Formula & Symmetry & System & Method & Remark & Surface energy [J/m²] \\
\hline
Sr2La2Cr3SbO12 & C2/m & (111) surface & r2SCAN meta-GGA & - & 1.5 \\
trigonal CaCo$_2$F$_6$ & P$\bar{3}$1m, trigonal & (10$\bar{1}$0) slab, terminated by CoF$_2$ over CaF$_2$ & r²SCAN+U & - & 0.9 \\
CuGaGeSiAs2P2 & P1 & (001) surface & r2SCAN meta-GGA & may be polar & 0.9 \\
orthorhombic SrRhGe$_2$ & Cmcm, orthorhombic & (131) slab & r2SCAN meta-GGA & perhaps lowered by a distortion & 0.9 \\
tetragonal KTlIn$_2$Se$_4$ & P4/mcc, tetragonal & (310) slab & r²SCAN+rVV10 & - & 0.4 \\
orthorhombic Sc$_2$Hf$_2$ZrSi$_3$ & Cmcm, orthorhombic & (110) slab & r2SCAN meta-GGA & - & 1.9 \\
V5Al3 & I4/mmm & (100) surface, 5.5 Å film & HISS & doubtful: it includes the strain energy of another functional's geometry & 2.3 \\
cubic Tm$_4$Rh$_7$Ge$_6$ & Im$\bar{3}$m, cubic & (110) slab & r2SCAN meta-GGA & - & 1.8 \\
CaNi4P3 & P4/mmm & (103) surface, no spin & r2SCAN meta-GGA & - & 1.1 \\
tetragonal LaRhPdSi$_2$ & I$\bar{4}$m2, tetragonal & (001) slab & r2SCAN meta-GGA & - & 1.4 \\
trigonal La$_2$TeS$_2$ & P$\bar{3}$m1, trigonal & (10$\bar{1}$0) slab, terminated by a half-occupied layer of Te over LaS & r²SCAN+rVV10 & - & 0.8 \\
Zn2ZrGe2 & Cmcm & (001) surface, 7.6 Å film & HISS & doubtful: it includes the strain energy of another functional's geometry & 1.4 \\
monoclinic MnFeSi$_2$ & P2$_1$, monoclinic & (11$\bar{1}$) slab & r2SCAN meta-GGA & - & 2.0 \\
InGaAsP & R3m & (01-18) surface & r2SCAN meta-GGA & - & 0.7 \\
tetragonal VPt$_8$ & I4/mmm, tetragonal & (411) slab & r2SCAN meta-GGA & - & 1.9 \\
orthorhombic Ca$_3$MnN$_3$ & Cmcm, orthorhombic & (111) slab, terminated by Ca over Ca and N & r2SCAN meta-GGA & - & 1.2 \\
BaCO3 & R-3c & (10-14) surface & r2SCAN meta-GGA & - & 0.2 \\
VCoSb & F-43m & (111) surface & r²SCAN+rVV10 & - & 1.7 \\
tetragonal LuHfAu$_4$ & P4/mmm, tetragonal & (110) slab & r2SCAN meta-GGA & - & 1.2 \\
cementite (Fe$_3$C) & - & (201) slab & r2SCAN meta-GGA & - & 2.4 \\
hexagonal HfRuGa & P$\bar{6}$2m, hexagonal & (11$\bar{2}$1) slab & r2SCAN meta-GGA & - & 2.1 \\
cubic perovskite BaThO$_3$ & - & (100) slab & r2SCAN meta-GGA & perhaps lowered by a distortion & 0.7 \\
Cd5S3Te2 & Imm2 & (100) surface, 6.5 Å film & HISS & doubtful: it includes the strain energy of another functional's geometry & 0.4 \\
monoclinic CoAl$_3$O$_6$ & P2, monoclinic & (10$\bar{1}$) slab, spin polarization neglected & r2SCAN meta-GGA & - & 2.0 \\
MgMoO3 & P-1 & (211) surface & r2SCAN meta-GGA & - & 1.3 \\
rhombohedral AuCuF$_6$ & R$\bar{3}$, rhombohedral & (11$\bar{2}$0) slab, film 10.6 angstroms in thickness & LAK & doubtful: it includes the strain energy of another functional's geometry & 0.4 \\
marcasite-type FeSe$_2$ & - & (100) slab, terminated by Se over Fe & r2SCAN meta-GGA & - & 1.4 \\
trigonal ordered In$_{0.5}$Ga$_{0.5}$P & P3m1, trigonal & (11$\bar{2}$0) slab, film 6.0 angstroms in thickness & DFT (PBEsol) & - & 0.7 \\
SnSSe & F-43m & (001) surface, 10.6 Å film & PET-OMat-S+D3(BJ) (machine-learned potential) & - & 0.5 \\
orthorhombic CuPS & Pnma, orthorhombic & (010) slab, film 8.8 angstroms in thickness & DFT (PBEsol) & - & 0.6 \\
orthorhombic GdTaO$_3$ & Amm2, orthorhombic & (120) slab & r2SCAN meta-GGA & - & 1.9 \\
cubic PtHg$_4$ & Im$\bar{3}$m, cubic & (100) slab, terminated by a half-occupied layer of Pt over 4 Hg & r2SCAN meta-GGA & - & 0.8 \\